Computed values

hexagonal SmAgPb in P6_3mc, No. 186, holes
functional: r2SCAN + spin-orbit coupling
remark: The undoped crystal's own electrons and holes change the coefficient by 10 μV/K or more up to 10²⁰ per cm³ at 300 K, up to 10²⁰ at 600 K and up to 10²¹ at 900 K, and the second set's often at heavier doping and lower temperature too. Those values, of which some even have their sign reversed, hang on the overlap, and on giving electrons and holes the same relaxation time. r2SCAN can close a real gap. In the DFT code and without spin-orbit coupling, HSE06 gives these bands no gap
thermopower S with 1e+18 carriers/cm³ at room temperature: -19 μV K⁻¹
thermopower S with 1e+19 carriers/cm³ at room temperature: -19 μV K⁻¹
thermopower S with 1e+20 carriers/cm³ at room temperature: -18 μV K⁻¹
thermopower S with 1e+21 carriers/cm³ at room temperature: 11 μV K⁻¹

rhombohedral BiAlF6 in R-3, No. 148, holes
functional: r2SCAN + spin-orbit coupling
remark: The holes are so heavy that they may hop rather than move in bands, which the calculation assumes
thermopower S with 1e+18 carriers/cm³ at room temperature: 761 μV K⁻¹
thermopower S with 1e+19 carriers/cm³ at room temperature: 563 μV K⁻¹
thermopower S with 1e+20 carriers/cm³ at room temperature: 365 μV K⁻¹
thermopower S with 1e+21 carriers/cm³ at room temperature: 172 μV K⁻¹